Crystal  Symmetry  System  Theory  Plasma energy of the conductivity under 0.5 eV by DMFT [eV]
Sc$_{4}$NbN$_{5}$ (scandium niobium nitride)  I4/m  double counting: following, bands: r2scan, kelvin: 600, wavelength: 633  r2SCAN+DMFT at 600 K with no U on the anions, paramagnetic, from the conductivity under 0.5 eV  4.74